Simulation summary

formula	symmetry	functional	linear CTE α_avg (300 K) [10⁻⁶/K]	Grüneisen constant γ at 300 K	C_P(T = 300 K) [J/(mol K)]	S at 298.15 K [J/(mol K)]
TiNb2Ir9	P-3m1	r2SCAN meta-GGA	6.277	2.328	291.4	398.2